Crystal & Space group & Method & Remark & Result \\
\hline
Fe2Co2Al & I4/mmm & r²SCAN & - & unit cell volume (10 atoms) 115.1 Å³; volume per atom 11.51 Å³ \\
tetragonal Ga2OsO6 (gallium osmium oxide) & P42/mnm, tetragonal & r²SCAN & - & volume of the conventional unit cell 183.6 Å³; number of atoms in the cell 18 \\
L21 HfPd2Al & - & PBEsol & - & cell volume V 255.7 Å³; number of atoms in the cell 16 \\
rhombohedral InGa4As4Sb & R3m, rhombohedral & PBEsol & - & volume of the unit cell (hexagonal axes) 746.7 Å³; number of formula units Z 3; volume per atom 24.89 Å³ \\
inverse Heusler Fe2CoSi & F-43m, cubic & r²SCAN+D3 & - & volume of the unit cell 170.1 Å³; number of atoms in the cell 16 \\
scheelite-type zirconium orthogermanate & - & r²SCAN+rVV10 & - & unit cell volume 249.8 Å³; number of formula units Z 4 \\
hexagonal Ti5Ta3Al2B8C2 & P63/mmc, hexagonal & r²SCAN & - & unit cell volume 431.2 Å³; number of atoms in the cell 40 \\
cubic indium(III) fluoride & Pm-3m, cubic & r²SCAN & - & unit cell volume (4 atoms) 70.76 Å³ \\
hexagonal neodymium(III) hydroxide & - & r²SCAN+rVV10 & - & unit cell volume 131.9 Å³; number of formula units Z 2 \\
InAlSb2 & P-4m2 & PBE & - & unit cell volume (4 atoms) 133.3 Å³; volume per atom 33.33 Å³ \\
CsSbO2 & C2/c & OFR2 & - & conventional cell volume (Z = 4) 371.6 Å³; volume per atom 23.23 Å³ \\
rhombohedral Zr2AsS2 & R-3m, rhombohedral & r²SCAN+rVV10 & - & unit cell volume (hexagonal axes) 327.4 Å³; number of formula units Z 3 \\
rhombohedral Be3Al2Si5C8 & R3m, rhombohedral & LDA & - & volume of the conventional unit cell (hexagonal axes, 54 atoms) 509.2 Å³ \\
cubic Sc3InN4 (scandium indium nitride) & Pm-3m, cubic & r²SCAN & - & volume of the unit cell 93.76 Å³; number of atoms in the cell 8; volume per atom 11.72 Å³ \\
monoclinic Na4SnO3 (sodium tin oxide) & Cc, monoclinic & r²SCAN+rVV10 & - & conventional cell volume 520.6 Å³; number of atoms in the cell 32 \\
Fe2MnSi & Fm-3m & PET-OMat (a learned potential that was trained on PBE), at its own relaxed structure and not DFT's & - & cell volume V (Z = 4) 173.6 Å³; volume per atom 10.85 Å³ \\
rhombohedral SrCa2P (strontium calcium phosphide) & R-3m, rhombohedral & r²SCAN+rVV10 & - & unit cell volume (hexagonal axes, 12 atoms) 474.6 Å³ \\
LiSnBr3 & P21/m & HSE06 & - & unit-cell volume (Z = 2) 333.0 Å³ \\
CaMnPH & P63mc & LDA & not the ground state; doubtful & unit-cell volume (Z = 2) 112.2 Å³ \\
monoclinic Ga5ScN6 (gallium scandium nitride) & Cm, monoclinic & PBEsol & - & unit cell volume 283.6 Å³; number of formula units Z 2 \\
monoclinic Hf3ZrO8 (hafnium zirconium oxide) & Pm, monoclinic & SevenNet-0+D3(BJ) (machine-learned potential) & - & unit cell volume 119.9 Å³; number of formula units Z 1 \\
monoclinic Li2AuAl3O6 (lithium gold aluminum oxide) & C2/m, monoclinic & PW91 & - & cell volume V 255.4 Å³; number of formula units Z 2; volume per atom 10.64 Å³ \\
hexagonal Hf-Ni-Al compound HfNi6Al & P-6m2, hexagonal & MACE-MPA-0 (machine-learned potential) & - & cell volume V (Z = 1) 97.33 Å³; volume per atom 12.17 Å³ \\
W2Ni3Si Laves phase & - & PBE & - & cell volume (12 atoms) 147.0 Å³; volume per atom 12.25 Å³ \\